{"compound": "LaZn2In2", "space_group": "I4/mmm", "method": "DFT (r2SCAN)", "ΔEf [eV/atom]": -0.51}
{"compound": "F₈HgLu₂", "space_group": "No. 12", "method": "DFT-PBEsol", "ΔEf [eV/atom]": -3.27}
{"compound": "shandite-type Ni3Sn2S2", "space_group": "R-3m", "method": "DFT (r2SCAN)", "ΔEf [eV/atom]": -0.40}
{"compound": "Zr4TcOs3", "space_group": "Im-3m", "method": "DFT (r2SCAN)", "ΔEf [eV/atom]": -0.61}